Compound; Space group; Method; Density of electronic states at εF [per eV per atom]
Nb₆CrRh; I4/mmm; DFT-r2SCAN; 0.69
La₄InSbN; Cmcm; r2SCAN+rVV10; 0.68
Cs₂AgNiCl₆; I4/mmm; r2SCAN+U+rVV10; 0.065
TiNbTe₄; P2/m; r2SCAN+rVV10; 0.57
V₂Ni₃B₂; Cmmm; DFT-r2SCAN; 0.78
CaCoNi; Imma; DFT-r2SCAN; 0.58
AgHf₄S₈; F4̄3m; DFT-r2SCAN; 0.29
La2RhIr3Si4; P-4m2; DFT-r2SCAN; 0.38